Calculations on In impurity on the Ga site at the Pt(311)/GaN(10-10) interface (2.02×10¹⁴ per cm²) with r²SCAN (remark: an idealized interface; this method failed its lab check on Si and Ge) yield an n-type Schottky barrier height of 1.55 eV and a Schottky barrier height for holes of 0.81 eV.

Calculations on Ga₄BPAs₄ (space group Imm2) (+2% biaxial strain in the (100) plane, other dimensions held) with vdW-DF3-opt2 yield a strain energy of 8.512 meV per atom and a mean biaxial stress (tension positive) of 3.525 GPa.

Calculations on WMoPt4 (space group P4/mmm) (+2.4% uniaxial strain along [001]) with OFR2 yield a mean density of states in a window of roughly ±0.2 eV centred on EF of 0.660 states/eV per atom and a σ (uniaxial, tension positive) of 7.147 GPa.

Calculations on NaCa₂YBr₈ (space group P2/m) with r2SCAN+rVV10 yield an E_above_hull of 18 meV per atom, a cohesion energy of 3.96 eV per atom and a ρ_calc of 3.63 g/cm3.